DFT results

Within HSE06, Al1 As1 Se1 Zn1 (#160) (carriers: holes) is found to have a hole mass m_h along the lowest-mass direction with the HSE06 hybrid functional of 0.38 m0, a HSE06-calculated hole mass m_h along the highest-mass direction of 1.53 m0, an assured hole DOS mass m_dh calculated with the HSE06 hybrid functional of 0.53 m0, a valence band complexity factor N_v*K* from HSE06 of 1.1, an assured hole Fermi surface complexity factor (HSE06) of 1.1 and a min[E_VB1(k) − E_VB2(k)] for the top two valence bands near the VBM (HSE06) of 0.08 eV.